First-principles data

* Zr2Hf5Ca3N10 (C2/m): r²SCAN shear modulus 165 GPa, elastic modulus (E) 395 GPa